Calculated properties

compound, symmetry, theory, result
Sc4Mg5In, C2/m, r²SCAN, ωp 3.02 eV; √⟨v_F²⟩ 3.50 ×10⁵ m/s; ρλ 20.4 ×10⁻¹⁶ Ω m²; smallest intraband plasma frequency 2.86 eV; max. plasma freq. 3.20 eV; best-axis ρλ 19.1 ×10⁻¹⁶ Ω m²
Ca3AuO, Pm-3m, r²SCAN, ωp 3.80 eV; √⟨v_F²⟩ 5.73 ×10⁵ m/s; ρλ 21.3 ×10⁻¹⁶ Ω m²
Ti₆Bi₂N, "P3̄m1, trigonal", r²SCAN, ωp 2.19 eV; √⟨v_F²⟩ 1.89 ×10⁵ m/s; ρλ 20.3 ×10⁻¹⁶ Ω m²; smallest intraband plasma frequency 2.05 eV; max. plasma freq. 2.44 eV; best-axis ρλ 17.2 ×10⁻¹⁶ Ω m²
YNiIr₂Al₄, "R3̄m, rhombohedral", r²SCAN, ωp 4.56 eV; √⟨v_F²⟩ 5.01 ×10⁵ m/s; ρλ 14.4 ×10⁻¹⁶ Ω m²; smallest intraband plasma frequency 2.91 eV; max. plasma freq. 5.19 eV; best-axis ρλ 12.2 ×10⁻¹⁶ Ω m²
Zr₆AgIn, "Pm3̄, cubic", r²SCAN, ωp 3.23 eV; √⟨v_F²⟩ 3.03 ×10⁵ m/s; ρλ 15.7 ×10⁻¹⁶ Ω m²
Hf₂AuC, "R3̄m, rhombohedral", r²SCAN, ωp 4.03 eV; √⟨v_F²⟩ 4.67 ×10⁵ m/s; ρλ 14.7 ×10⁻¹⁶ Ω m²; smallest intraband plasma frequency 2.72 eV; max. plasma freq. 4.55 eV; best-axis ρλ 11.6 ×10⁻¹⁶ Ω m²
HoPd₂Sn, "Fm3̄m, cubic", r²SCAN, ωp 4.69 eV; √⟨v_F²⟩ 6.02 ×10⁵ m/s; ρλ 14.2 ×10⁻¹⁶ Ω m²
Ta₂V₄Au₃C₃, "C2/c, monoclinic", r²SCAN, ωp 3.65 eV; √⟨v_F²⟩ 3.19 ×10⁵ m/s; ρλ 12.8 ×10⁻¹⁶ Ω m²; smallest intraband plasma frequency 2.76 eV; max. plasma freq. 4.05 eV; best-axis ρλ 10.6 ×10⁻¹⁶ Ω m²